compound; space group; system; functional; remark; result
Y3Ni2RhSb3; P3m1; -; r2SCAN meta-GGA; -; volume 22 Å³ per atom
CrN; F-43m; double counting: fixed, bands: pbesol, kelvin: 600; PBEsol+DMFT at 600 K with a fixed double counting; -; magnetic-ion contribution to the states at the poorer edge of the DMFT gap (0 if there is no gap or a wide band sets it) 0.00 %
Mg3Ag4In; R-3m; -; r2SCAN meta-GGA; -; "reflectivity (450 nm) 77 %; reflectivity (550 nm) 67 %; reflectivity (633 nm) 62 %; reflectivity (650 nm) 62 %"
interface of InAlSb (In fraction 0.25) with In0.125Al0.3125Ga0.5625Sb on a (001) GaSb substrate; -; -; HSE06 + spin-orbit coupling; -; "conduction-band offset (second layer minus the first layer) -0.188 eV; valence-band offset (first layer minus the second layer) -0.159 eV; computed energy gap of the first layer 1.262 eV; computed energy gap of the second layer 0.915 eV"
SrSn5Te6; C2/m; -; HSE06 hybrid DFT; -; computed Eg 0.8 eV
Mg5Zn4Al4; I4/m; -; r2SCAN meta-GGA; -; "spectral width of the indefinite-permittivity range 0.00 eV; mean interband ε″ (800–2500 nm) 67"
Ti2ZnAl; P4/mmm; neutral C interstitial (C_i), 32-atom cell; DFT-LDA; doubtful: the average over energy may be far from the value at the Fermi level itself, and can even change the other way; mean density of states in a window of roughly ±0.4 eV centred on EF 0.864 states/eV per atom
(1 0 1) RbLaF4 surface; Pnma; terminated by Rb over F and F, from the bulk band edges; r2SCAN meta-GGA; -; conduction band minimum below the vacuum level 0.2 eV
Hf4SSe6Te; Cm; nanosheet, 2 layers; HSE06+D3; -; cleaving energy 0.2 J m⁻²
Sb2TeS2; R3m; -; HSE06 + spin-orbit coupling; -; "intrinsic electrical conductivity divided by the relaxation time at 600 K 0.0081 ×10¹⁸ per Ω m s; intrinsic electrical conductivity divided by the relaxation time at 900 K 0.14 ×10¹⁸ per Ω m s"
KGaTe2; Fdd2; -; HSE06 hybrid DFT; -; net magnetic moment μ 0.0 Bohr magnetons per atom
K2Sn2S5; C2/c; -; r2SCAN+rVV10; -; volume 26 Å³ per atom
CdIn5S8; F-43m; -; r2SCAN+rVV10; -; "transport spin polarisation Pt (negative for minority spin) 0.00 %; √⟨v_F²⟩ 5.69 10⁵ m/s; minimum plasma energy ħω_p over all directions 2.76 eV; resistivity–mean free path product 37.6 10⁻¹⁶ Ω m²; ρ × λ (best axis) 37.6 10⁻¹⁶ Ω m²; ρλ along the worst axis 37.6 10⁻¹⁶ Ω m²"
YTiGe; I4/mmm; -; r2SCAN meta-GGA; -; bulk modulus 90 GPa
MgGa2Te4; I-42m; at 300 K; r2SCAN+rVV10; -; "median group velocity of heat-carrying phonons along the direction of highest thermal conductivity 1.3 km/s; median lifetime of the phonons responsible for heat conduction along the easiest heat-flow direction 29 ps"
Co5Ir2; C2/m; -; r2SCAN meta-GGA; -; net magnetic moment μ 1.7 Bohr magnetons per atom
tetragonal spinel manganese orthotitanate; -; -; HSE06 hybrid DFT; -; computed minimum direct band gap 2.87 eV
Ba9Ge4O; I4/m; -; SevenNet-0 (machine-learned potential); -; lowest optical phonon frequency at Γ (imaginary shown as negative) 14.49 1/cm
Bi3CrO7; C222_1; -; r2SCAN+U; -; "distance between the nearest chromium and oxygen atoms 1.94 Å; distance between the nearest bismuth and oxygen atoms 2.21 Å"
Co2NiPd6; C2/m; -; r2SCAN meta-GGA; -; "distance between the nearest nickel and palladium atoms 2.57 Å; distance between the nearest cobalt and palladium atoms 2.59 Å"
RbNa2Tl3Cl6; C2/m; -; r2SCAN+rVV10; -; "distance between the nearest sodium and chlorine atoms 2.74 Å; distance between the nearest thallium and chlorine atoms 2.96 Å; distance between the nearest rubidium and chlorine atoms 3.13 Å"
Sr2SnSbAs; P21/m; (001) surface, ending in SrSb over Sn, from the bulk band edges; HSE06 hybrid DFT; -; conduction band minimum below the vacuum level 2.9 eV
Ca2Co3O8; C2/m; -; DFT (PBEsol); -; "G-modulus 56 GPa; tensile modulus 150 GPa"
Sc6AgAu5; Cmmm; -; r2SCAN meta-GGA; -; "ε2 at 3 eV excluding the intraband (Drude) term 7.8; ε2 at 5 eV excluding the intraband (Drude) term 7.5"
Ti4Mn3Ga; P4/mmm; -; r2SCAN meta-GGA; -; "reflectivity (450 nm) 54 %; reflectivity (550 nm) 55 %; reflectivity (633 nm) 54 %; reflectivity (650 nm) 54 %"
TaAg2Cu3; P4mm; at 8 GPa; DFT (PBEsol); -; computed Eg 0.0 eV
CuZn2InSe4; I-42m; Sn on In's site, in the growth that favours it most; r2SCAN with HSE06 band edges; -; formation energy ΔEf with the Fermi level at the center of the bandgap 0.35 eV
CaAl2Te2Se2; Pnc2; on the lattice of SrAl2Te2Se2; DFT (PBEsol); -; "lowest optical phonon frequency at Γ (imaginary shown as negative) 30.61 1/cm; ⟨ε∞⟩ 7.009; long-wavelength index of refraction (isotropic average) 2.647"
Zr2Ru3Sb2; R3m; at 300 K; r2SCAN meta-GGA; -; "force from third-order IFCs as % of that from second-order IFCs at classical thermal displacements 12; percentage contribution of four-phonon processes to the scattering of heat-carrying phonons 5; coherences' conductivity κC as a percentage of total lattice thermal conductivity 1"
MgAl2HfO6; R3; -; RPA@r2SCAN; -; formation energy per atom -3.4 eV atom⁻¹
LaPd2Ga3; P6/mmm; -; r2SCAN meta-GGA; -; "distance between the nearest palladium and gallium atoms 2.66 Å; distance between the nearest lanthanum and palladium atoms 3.14 Å"
Ag2ZnSn; Cmmm; -; HSE06 hybrid DFT; "doubtful: it relaxed to a cell whose proportions differ from the given one's by over 8%; without LO-TO splitting"; highest-frequency Γ mode without LO–TO splitting 160 1/cm